Within r2SCAN, Pt5Ag3 (Amm2) (+0.5% biaxial strain in the (001) plane) is found to have a lattice constant a of 2.789 Å, a lattice constant b of 16.22 Å, a lattice constant c of 5.641 Å, a density of 16.91 g/cm³, a mean distance to the nearest neighbour of 2.750 Å and a shortest distance from Ag to its first shell of neighbours of 2.719 Å.
In experiments on ZnMoO4 (P-1), the formation enthalpy is -1139.7 kJ/mol. Within LDA, ZnMoO₄ (P2₁/c) (remark: doubtful: it includes the strain energy of another functional's geometry) is found to have a formation energy of -2.04 eV per atom.
Within r2SCAN, CaSc₃S₄ (Cmmm) is found to have a plasma frequency of 4.70 eV, a rms Fermi velocity of 5.76 ×10⁵ m/s, a resistivity times mean free path of 13.7 ×10⁻¹⁶ Ω m², a lowest plasma frequency of 4.59 eV, a highest plasma frequency of 4.89 eV and a resistivity times mean free path along best axis of 13.0 ×10⁻¹⁶ Ω m².
Within r2SCAN, Y₂InGa (P4/mmm) (remark: doubtful) is found to have a density of states within about 0.2 eV of the Fermi level of 0.467 states/eV per atom and a mean Fermi velocity of 4.442 10⁵ m/s.
The Ti-Si pair (TiGa–SiGa) in β-Ga₂O₃ was studied in r2SCAN, where its transition level above valence band (+2/+1) equals 2.71 eV.
Li on Sr's site in SrMg3TiN4 (I41/a) was studied in DD-RSH-CAM (remark: further charges may be stable), where its transition level above valence band (0/-1) equals 0.74 eV and its transition level below conduction band (0/-1) equals 3.33 eV.
Within r2SCAN, YMg11Au (C2/m) is found to have a volume of 22.4 Å³ per atom.
A (0001) slab of InTe (R3m) (Te termination above In) was studied in r2SCAN+rVV10, where its mean surface energy equals 0.12 J/m², its cleavage energy equals 15.1 meV/Å² and its mean tensile surface stress averaged over directions equals 0.1 N/m.
A (101) slab of CaAuSn (Imm2) (Ca termination above 2 Sn) was studied in r2SCAN, where its work function equals 2.83 eV.
Within mBEEF, Nb₅In (P4/mmm) is found to have a density of states within about 0.4 eV of the Fermi level of 0.816 states/eV per atom.
Within r2SCAN, CsRb₂Pb₂F₇ (C2/m) is found to have an energy above hull of 36 meV/atom, a cohesive energy of 3.87 eV/atom, a density of 5.17 g/cm³ and a formation energy with spin-orbit coupling of -2.643 eV/atom.
Sc2In2GaN5 (R-3m) was studied in optB88-vdW, where its theoretical smallest direct gap equals 1.476 eV.
Within vdW-DF2, ZnY₂ScN (P4/mmm) is found to have a volume of 21.2 Å³ per atom.
Within r2SCAN+U, ZnMn₄O₅ (P6₃mc) is found to have a bulk modulus of 123 GPa.
Within HSE06, Pb₂CdSnTe₄ (Cccm) (+1.6% uniaxial strain along [100]) is found to have a theoretical band gap of 0.00 eV.
Rb₈Fe₂O₇ (P2₁/c) was studied in r2SCAN+U, where its gap slope with pressure equals 93.7 meV/GPa, its theoretical gap slope with log volume equals -3.40 eV, its theoretical least direct gap slope with log volume equals -3.44 eV, its log moment slope with log volume equals 0.04 and its hydrostatic bulk modulus equals 36.3 GPa.